Simulation summary

Compound  Theory  Remark  Result
indium niobate (010)/disilicon dinitride oxide (110) interface  r²SCAN+rVV10  -  work of separation 2.71 J/m²; shortest distance across 1.68 Å; interface dipole -1.58 eV
KDyS2 (10-14)/strontium titanate (110) interface  r²SCAN+rVV10  -  work of separation 0.771 J/m²; shortest distance across 2.25 Å; interface dipole -0.0182 eV
indium monotelluride (111)/germanium selenide (100) interface  r²SCAN+rVV10  this method failed a lab check: work of separation  work of separation 0.462 J/m²
Au(111) on AlF3(01−12) (rhombohedral trifluoride structure)  r²SCAN+rVV10  this method failed a lab check: a work of adhesion's change between two substrates  work of separation 0.29 J/m²; work of adhesion (at most twice the metal's surface energy) 0.29 J/m²; contact angle 139 degrees
indium (101)/zircon-type zirconium silicate (101)  r²SCAN+rVV10  this method failed a lab check: a work of adhesion's change between two substrates  work of separation 0.890 J/m²; work of adhesion (at most twice the metal's surface energy) 0.886 J/m²
Fm-3m Xe(110) on I-42d CuInS2(110)  r²SCAN+rVV10  -  work of separation 0.139 J/m²; shortest distance across 3.37 Å; interface dipole -0.503 eV